crystal	symmetry	case	theory	remark	result
amorphous Al₀.₅₇Si₀.₂₅Sc₀.₁₈O₁.₆₃	-	-	a learned potential	-	ρ 2.847 g cm⁻³; atomic density 79.667 atoms/nm³; mean cationic coordination number 4.509
rhombohedral HfWTi₂C₄	R3m, rhombohedral	-	vdW-DF3-opt1	-	calculated band gap Eg 0.00 eV
rhombohedral Y₂ScAlS₆	R3, rhombohedral	-	DFT (r2SCAN)	without LO-TO splitting	highest Γ-point phonon frequency 349 cm⁻¹
tetragonal CaBe₂N₂	I4/mcm, tetragonal	-	r²SCAN shifted to the HSE06 gap	-	refractive index n (λ → ∞) 2.11; optical dielectric constant 4.46; refractive index at 589 nm 2.18; birefringence Δn at long wavelengths 0.065; birefringence value (Δn) at λ = 589 nm 0.079; V-number 24
CoCr2GeO6	R3	-	r²SCAN+U	-	volume 9.8 Å³/atom
monoclinic Sc₄BiSb₂Te	P2/m, monoclinic	-	r²SCAN+rVV10	-	B0 70 GPa
hexagonal Mg₃ZnAl₃Ge₂	P-62m, hexagonal	-	DFT (r2SCAN)	-	DOS at EF 0.23 per eV per atom
tetragonal BaRhPdIn₂	P4/nmm, tetragonal	-	DFT (r2SCAN)	-	principal EFG component Vzz at the Ba site -0.99 ×10²¹ V/m²; asymmetry parameter of the electric field gradient at Ba 0.00; magnitude of the Ba quadrupole coupling constant 5.66 MHz; highest-frequency Ba NQR line 2.83 MHz; principal EFG component Vzz at the Rh site -3.75 ×10²¹ V/m²; asymmetry parameter of the electric field gradient at Rh 0.00
SrLaI4	C2/c	(110) surface, ending in SrI over I	r²SCAN+rVV10	-	surface energy γ 0.30 J/m^2
spinel Sn₃N₄	-	-	r²SCAN, corrected for spin-orbit coupling	-	formation enthalpy 0.09 eV atom⁻¹
Cu3P2O8	P-1	-	DFT (r2SCAN)	not the ground state	B0 79 GPa
cubic Fr₂AgGaF₆	Fm-3m, cubic	-	HSE03	-	lowest optical-branch frequency at the BZ center (negative for an imaginary mode) 57.04 cm⁻¹
monoclinic K₂NaInBr₄	P2/m, monoclinic	-	r²SCAN+rVV10	-	electron occupation of the 3p subshell per potassium atom 6.0; barycentre of the filled part of the K 3p band referenced to the valence band edge Ev -13.17 eV; electron occupation of the 5s subshell per indium atom 1.9; barycentre of the filled part of the In 5s band referenced to the valence band edge Ev -2.28 eV; electron occupation of the 5p subshell per indium atom 0.9; electron occupation of the 4p subshell per bromine atom 5.6
tetragonal Fe₄CoSi	P4/mmm, tetragonal	-	DFT (r2SCAN)	-	reflectance (λ = 450 nm) 50 %; reflectance (λ = 550 nm) 60 %; reflectance (λ = 633 nm) 60 %; reflectance (λ = 650 nm) 59 %
monoclinic BaCmF₅	C2/c, monoclinic	-	DFT (r2SCAN)	-	largest sphere-integrated spin magnetic moment 6.45 Bohr magnetons
orthorhombic La₂Zr₂O₇	Cmc2₁, orthorhombic	holes	HSE06+SOC	The holes are so heavy that they may hop rather than move in bands, which the calculation assumes	(PF/τ)_max (300 K) 10 ×10¹⁰ W/(m K² s); (PF/τ)_max (600 K) 14 ×10¹⁰ W/(m K² s); (PF/τ)_max (900 K) 15 ×10¹⁰ W/(m K² s)